Calculated properties

| compound | theory | valence offset (film less substrate) [eV] | conduction offset (film less substrate) [eV] |
|---|---|---|---|
| cubic ZnS(110)/cubic RuS2(100) heterojunction | r2SCAN+rVV10 with HSE06 band edges | -0.413 | 1.24 |